According to rMS-RPBEl, AcAgSO6 (#149) has a unit cell volume (9 atoms) of 121.3 Å³ and a volume per atom of 13.48 Å³.

According to PET-OMAD-S (machine-learned potential), LaGa6AlN8 (#111) has a unit cell volume (Z = 1) of 196.6 Å³.

At the DFT-r2SCAN level, CaAl2O4 (monocalcium aluminate) (#11) shows a unit cell volume of 150.5 Å³ and a number of formula units Z of 2.

According to RPBE, Mn2SiO4 (manganese(II) orthosilicate) (#62) has a unit cell volume of 356.4 Å³, a number of atoms in the cell of 28 and a volume per atom of 12.73 Å³.

According to r2SCAN+rVV10, Sr3Pu2HfAs6 (#12) has a unit cell volume of 639.1 Å³ and a number of atoms in the cell of 24.

According to DFT-PBEsol, Ga3P2As (#156) has a unit cell volume of 125.5 Å³ and a number of atoms in the cell of 6.

According to DFT-HSE06, yavapaiite-type BaZrP2O8 has a unit cell volume of 364.3 Å³ and a number of formula units Z of 2.

According to DFT-r2SCAN, Ti3NbIr2 (P4mm) has a unit cell volume (6 atoms) of 93.90 Å³.